DFT results

Within rVV10, ZrTi2S2Se4 [C2/m] is found to have a lowest optical-branch frequency at the BZ center (negative for an imaginary mode) of 57.90 cm⁻¹.

Holes in CsCeCuS3 [Cmcm] was studied in HSE06 with spin–orbit coupling, where its Seebeck coefficient (1e+18 cm⁻³ doping, 600 K) equals 685 uV/K, its Seebeck coefficient (1e+19 cm⁻³ doping, 600 K) equals 487 uV/K, its Seebeck coefficient (1e+20 cm⁻³ doping, 600 K) equals 293 uV/K and its Seebeck coefficient (1e+21 cm⁻³ doping, 600 K) equals 131 uV/K.